Within HSE06, the vacancy–vacancy complex (V(Be)–V(Be)) in bromellite (beryllium monoxide) (remark: v_Be–v_Be can rearrange into a lower defect) is found to have a binding energy ((V(Be)-V(Be))^{0} from V(Be)^{0} + V(Be)^{0}, energy released on pairing) of 0.77 eV, a binding energy ((V(Be)-V(Be))^{-1} from V(Be)^{-1} + V(Be)^{0}, energy released on pairing) of 0.72 eV and a binding energy ((V(Be)-V(Be))^{-2} from V(Be)^{-1} + V(Be)^{-1}, energy released on pairing) of 0.08 eV.

CuMgScSe3 in #11 was studied in r2SCAN shifted to the HSE06 gap, where its refractive index (589 nm, 27° from c) equals 3.06, its n (E ∥ b, λ = 589 nm) equals 3.24 and its refractive index n at 39° from [100] (λ = 589 nm) equals 3.29.

Within PBEsol, Zr substituting for Ta in TaIr4Al5 in P4/mmm (1 in 4) is found to have an electronic DOS in a window of about ±0.4 eV centered on the Fermi energy of 0.261 states/eV per atom.

Within derived from HSE06, and from the study of self-trapping (r2SCAN, with the carrier's self-interaction removed), with any spin-orbit correction, KLiCuPO4 in #145 is found to have a calculated band gap (including any spin-orbit correction) minus the self-trapped hole level depth of 1.78 eV.

Within r2SCAN, Sc4Zr5 in I4/mmm is found to have a color coordinate L* of 77, an a* (CIELAB colour) of 4, a CIE 1976 b* coordinate of 0.00 and a CIELAB chroma C* of 4.

orthorhombic ScGe2 (010) grown on cubic SiGe (110) was studied in r2SCAN+rVV10 (remark: this method failed a lab check: work of separation), where its W_sep equals 2.21 J/m^2.

La3Pd2Au in #167 was studied in r2SCAN, where its DOS(EF) equals 0.88 per eV per atom.

Hf2Zn in #139 was studied in r2SCAN+rVV10, for the best-conducting or the mean polarisation (remark: above a zero of ε1 at 0.96 eV that is too damped to count), where its lowest plasmon energy for the electric field along the most conductive direction or averaged over directions equals 15.55 eV.

Within r2SCAN, Cs2TlRh3F12 in #166 is found to have a mean Bader atomic volume of cesium of 37.0 Å³, a mean Bader atomic volume of thallium of 27.9 Å³, a mean Bader atomic volume of rhodium of 12.1 Å³ and a mean Bader atomic volume of fluorine of 14.2 Å³.

Nd7NiBr12 in #148 was studied in r2SCAN+rVV10, where its mean atomic volume equals 32.7 Å³/atom.

Within r2SCAN+D3(BJ)-ATM, strontium-site iridium (Ir(Sr)) in B1 strontium monoxide (1 in 27) is found to have a total magnetization of the cell of 1 μ_B and a maximum local spin moment of 0.828 μ_B.

ordered In0.4Ga0.6As0.8Sb0.2 in #119 (+1% uniaxial strain along [100]) was studied in r2SCAN, where its lattice parameter c equals 29.65 Å, its theoretical density equals 5.433 g/cm3, its average nearest-neighbor distance equals 2.550 Å, its minimum distance from Ga to its nearest neighbors equals 2.492 Å, its distance from Ga to its farthest first-shell neighbor equals 2.509 Å and its mean transverse normal strain equals -0.241 %.

Within r2SCAN, Sr3Pt4Ga4 in #71 is found to have a plasma energy ħω_p of 4.42 eV, a root-mean-square Fermi velocity of 5.84 ×10⁵ m/s, a product of electrical resistivity ρ and carrier mean free path λ of 15.4 ×10⁻¹⁶ Ω m², a ħω_p,min of 4.05 eV, a highest plasma frequency ωp in any direction of 4.94 eV and a resistivity–mean free path product along the best axis of 12.2 ×10⁻¹⁶ Ω m².

Within r2SCAN, LuIr2 in Fd-3m is found to have a Fermi-level DOS including spin-orbit effects of 0.68 per eV per atom and a SOC-corrected cohesive energy of 6.55 eV per atom.

The nitrogen–fluorine complex (N(O)–F(O)) in rhombohedral lanthanum aluminium oxide was studied in HSE06 (remark: the host may rearrange around F_O–N_O(+3); the host may rearrange around N_O(+2)), where its binding energy ((F(O)-N(O))^{+3} from F(O)^{+1} + N(O)^{+2}, energy released on pairing) equals -0.16 eV.

LaBiO2Cl2 in #99 was studied in PET-OMAD-S (machine-learned potential) (remark: without LO-TO splitting), where its ω_max(Γ) equals 460 cm⁻¹.